{"compound": "MgHg2WN4", "space_group": "I-42m", "method": "r2SCAN meta-GGA", "volume of the unit cell [Å³]": 240.0, "number of formula units Z": 2}
{"compound": "Bi₂GaHf₂TaZr₃", "space_group": "Amm2", "method": "SCAN", "unit cell volume [Å³]": 386.1, "number of atoms in the cell": 18}